DFT results

At the r2SCAN level, rubidium tellurate in I4̄2m shows a lowest optical-branch frequency at the BZ center (negative for an imaginary mode) of 44.90 1/cm, an average electronic part of the relative permittivity of 2.011, a directionally averaged long-wavelength refractive index of 1.418 and an optical anisotropy Δn (ne − no) of -0.007.

According to r2SCAN, Mn2AlIn in P4/mmm has a density of states N(E) averaged over approximately EF ± 0.2 eV of 0.591 states/eV per atom, a mean Fermi velocity ⟨vF⟩ of 4.768 10⁵ m/s, a spin polarization near the Fermi level of -50.27 %, a VRH shear modulus G of 56.41 GPa, a VRH Young's modulus of 137.6 GPa and a C11 of 154.7 GPa.